La2Sc2TeSe5 [Amm2, #38] by a learned potential, harmonic, on a structure that the potential relaxed and DFT didn't → upper-to-lower edge frequency ratio of the lowest phonon band gap (machine-learning potential, 1 if no gap) 1, EZP (ML potential) 26.2 meV atom⁻¹, vibrational entropy at 298 K from a machine-learning potential 379 J/(mol K)
ErFeC2 [Amm2, #38] by PBEsol+DMFT → Sommerfeld coefficient γ 11.840 mJ/(mol K²)